crystal	symmetry	method	remark	result
YCoGa9	P63/mmc, No. 194	DFT-PBE	-	net magnetic moment 0.00 μB/formula unit
Sc2ClF5	Cmmm, No. 65	r²SCAN+rVV10	-	net moment 0.00 μB/formula unit
orthorhombic sodium tantalum oxide	Pnma, No. 62	DFT-r2SCAN	-	total magnetic moment 0.00 μB per formula unit
Mn2CoPd	P4/mmm, No. 123	TPSS	-	total magnetic moment 9.10 μB per formula unit
potassium dicyanamide	C2, No. 5	DFT-r2SCAN	-	total spin moment 0.00 μB per formula unit
tellurium dioxide	Fdd2, No. 43	r²SCAN+rVV10	-	total spin moment 0.00 μB per formula unit
MnFeAs	P4/nmm	LAK	-	total magnetic moment 0.00 μB per formula unit
Ti3InN	Cmcm, No. 63	DFT-r2SCAN	-	total spin moment 0.00 μB per formula unit
Mn3Ga4	R-3m	HISS	another spin order may be lower	total magnetic moment 11.24 μB per formula unit
ScMgNi5	P1, No. 1	DFT-r2SCAN	the magnetic order is undecided	total magnetic moment 1.04 μB per formula unit
CsCaLu(CN2)F4	Pnma, No. 62	DFT-r2SCAN	-	net moment 0.00 μB/formula unit
SrPd5	P6/mmm	r²SCAN+rVV10	-	magnetic moment 0.00 μB per formula unit
K3Ag2MnF9	P4/mmm, No. 123	PBE+U	another spin order may be lower	magnetic moment 4.60 μB/formula unit
YFe4Si2	P42/mnm, No. 136	HISS	another spin order may be lower	magnetic moment 10.36 μB/formula unit
Cr3Co9O16	C222, No. 21	DFT-r2SCAN	another spin order may be lower	magnetic moment 15.01 μB per formula unit
Ni5Ag	Cmmm, No. 65	r²SCAN-L	another spin order may be lower	magnetic moment 2.92 μB per formula unit
FeB3	C2/m, No. 12	DFT-r2SCAN	the magnetic order is undecided	total magnetic moment 0.00 μB/formula unit
InGaGe2Te	C2221	r²SCAN+rVV10	-	net moment 0.00 μB/formula unit
Cu4Ni2SiGeO10	Cm, No. 8	DFT-HSE06	another spin order may be lower	net magnetic moment 7.96 μB/formula unit
Co3Cu2Pd2Ni	P-4m2, No. 115	v2-sregTM	another spin order may be lower	net moment 6.68 μB/formula unit
antiperovskite Cr3NAs	-	DFT (LDA)	-	total magnetic moment 0.00 μB per formula unit
Mn12Si3Ge	Pm-3m, No. 221	DFT-HSE06	doubtful: the run may have ended in a false, metastable or unconverged electronic or spin state; another spin order may be lower	total magnetic moment 12.0 μB/formula unit
Ca3Cr2O6	I4/mmm	PBE+U	-	magnetic moment 0.00 μB per formula unit
ScAl3O6	R3, No. 146	DFT-r2SCAN	-	magnetic moment 0.00 μB/formula unit